First-principles data

| compound | space group | theory | remark | result |
|---|---|---|---|---|
| orthorhombic ordered Ta0.4Nb0.6P | Immm, orthorhombic | MACE-MPA-0 (machine-learned potential) | - | unit cell volume (20 atoms) 319.3 Å³ |
| rhombohedral CuF3 | R-3c, rhombohedral | DFT (LDA) | - | unit cell volume (hexagonal axes) 258.7 Å³; number of formula units Z 6; volume per atom 10.78 Å³ |
| orthorhombic AgTbLa2 | Imm2, orthorhombic | MACE-MPA-0 (machine-learned potential) | not the ground state | unit cell volume (8 atoms) 244.9 Å³; volume per atom 30.61 Å³ |
| orthorhombic SrAsF10B | Pnma, orthorhombic | DFT-r2SCAN | - | unit cell volume 709.3 Å³; number of formula units Z 4; volume per atom 13.64 Å³ |
| rhombohedral RbCsS | R-3m, rhombohedral | DFT (LDA) | - | unit cell volume (hexagonal axes) 680.4 Å³; number of atoms in the cell 18; volume per atom 37.80 Å³ |
| 1T-HfS2 | P-3m1, trigonal | r2SCAN+rVV10 | - | unit cell volume (Z = 1) 66.93 Å³; volume per atom 22.31 Å³ |
| In2Ga3NAs4 | R3m | DFT-PBEsol | - | unit cell volume (hexagonal axes, Z = 3) 664.0 Å³ |
| rhombohedral In7P2As3Sb2 | R3m, rhombohedral | DFT-PBEsol | - | unit cell volume (hexagonal axes, Z = 3) 1225 Å³ |
| monoclinic CuIrSi2 | C2/m, monoclinic | DFT-r2SCAN | - | unit cell volume (Z = 40) 2235 Å³ |
| monoclinic Al2GaInN3As | Pm, monoclinic | DFT (LDA) | - | unit cell volume (8 atoms) 111.7 Å³ |
| tetragonal Pt2La3Si2N3 | I4/mmm, tetragonal | DFT-r2SCAN | - | unit cell volume 344.0 Å³; number of formula units Z 2; volume per atom 17.20 Å³ |
| SrAuZn | Pnma | PET-OMat-S (machine-learned potential) | - | unit cell volume 292.5 Å³; number of formula units Z 4 |
| monoclinic V2FeAg3O8 | C2/c, monoclinic | DFT-r2SCAN | - | unit cell volume 716.2 Å³; number of atoms in the cell 56 |
| fluorite-type BaBr2 | - | PET-MAD-S 1.6 (machine-learned potential) | - | unit cell volume 460.3 Å³; number of atoms in the cell 12 |
| orthorhombic ZnK2Te2 | Ibam, orthorhombic | r2SCAN+rVV10 | - | unit cell volume 694.6 Å³; number of atoms in the cell 20 |
| CCl3F3Pb | C2/m | r2SCAN+rVV10+SOC | - | unit cell volume 739.5 Å³; number of formula units Z 4 |
| trigonal Al2GaBAs4 | P3m1, trigonal | r2SCAN-L | - | unit cell volume 165.3 Å³; number of atoms in the cell 8; volume per atom 20.66 Å³ |
| A15 Ta | - | DFT-r2SCAN | - | unit cell volume 148.0 Å³; number of atoms in the cell 8 |
| antiperovskite Ca3SnO | Pm-3m | DFT-HSE06 | - | unit cell volume (Z = 1) 112.4 Å³ |
| Tl4SnTe3 | I4/mcm | r2SCAN+rVV10 | - | unit cell volume 1015 Å³; number of atoms in the cell 32 |
| hexagonal Zn12NbTa3 | P-6m2, hexagonal | DFT-r2SCAN | - | unit cell volume 247.8 Å³; number of formula units Z 1; volume per atom 15.48 Å³ |
| MgCd2ZnS2O2 | Pm | DFT-HSE06 | - | unit cell volume 144.5 Å³; number of formula units Z 1 |
| defect chalcopyrite HgGa2S4 | I-4 | PET-MAD-S 1.6 (machine-learned potential) | - | unit cell volume (Z = 2) 320.4 Å³; volume per atom 22.89 Å³ |
| MnCr6Ga6 | Immm | PET-OMat-S (machine-learned potential) | - | unit cell volume 369.5 Å³; number of formula units Z 2 |
| Pb4Se2STe | Cmmm | DFT (LDA) | - | unit cell volume 445.6 Å³; number of atoms in the cell 16; volume per atom 27.85 Å³ |
| tetragonal Ga2SbS4 | I4/m, tetragonal | DFT-PBEsol | - | unit cell volume 314.4 Å³; number of atoms in the cell 14 |
| double perovskite Sr2AlTaO6 | Fm-3m | revTPSS | - | unit cell volume (40 atoms) 477.2 Å³ |
| WRu3 | P-6m2 | DFT-r2SCAN | - | unit cell volume (Z = 1) 56.52 Å³; volume per atom 14.13 Å³ |
| Mn5FeAl2 | P-4m2 | r2SCAN+rVV10 | - | unit cell volume 103.6 Å³; number of atoms in the cell 8 |
| NaLi2AsBr6 | R-3 | MS1 | - | unit cell volume (hexagonal axes, Z = 3) 824.2 Å³ |
| rhombohedral Cr6GaCu7O14 | R-3, rhombohedral | r2SCAN+U | - | unit cell volume (hexagonal axes, 84 atoms) 919.8 Å³ |
| Ge2SSe | R-3m | DFT-PBEsol | - | unit cell volume (hexagonal axes) 242.8 Å³; number of atoms in the cell 12 |